With r2SCAN+rVV10 with HSE06 band edges, we obtain for orthorhombic SrNbO₃(100) on rhombohedral AgScO₂(0001) (remark: this method failed a lab check: a barrier's change between two metals on one substrate) an electron barrier of 2.42 eV and a hole barrier of 1.10 eV.
Calculations on tetragonal TiAl(101) on orthorhombic BeSiN₂(010) with r2SCAN+rVV10 with HSE06 band edges (remark: this method failed a lab check: a barrier's change between two metals on one substrate) yield an electron barrier of 2.78 eV and a hole barrier of 3.72 eV.
Calculations on Pm-3m NbIr3(110) on Ia-3 Gd2O3(110) with r2SCAN+rVV10 with HSE06 band edges (remark: this method failed a lab check: a barrier's change between two metals on one substrate; 4f levels left out) yield an electron barrier of 1.55 eV and a hole barrier of 3.84 eV.
With r2SCAN with HSE06 band edges, we obtain for the Pb–CdSe(101̄0) interface (remark: this method failed a lab check: a barrier's change between two contacts on one III–V crystal; this method failed a lab check: a barrier's change between two nitrides or other such compounds on Si or Ge) an electron barrier of -0.171 eV and a hole barrier of 1.59 eV.